Calculated properties

When TaRh₃Si (Pnma, orthorhombic) is calculated with r²SCAN, the atomic volume is 15 Å^3/atom. When BaCa₂Al (P4/mmm, tetragonal) is calculated with r²SCAN, the atomic volume is 38 Å^3/atom. When BaCeS₃ (Pnma, orthorhombic) is calculated with r2SCAN+rVV10, the atomic volume is 28 Å^3/atom. We ran PET-MAD-S 1.6 (machine-learned potential) on MgCd₂AsClI₂ (Pm, monoclinic) and found that its atomic volume is 35 Å^3/atom.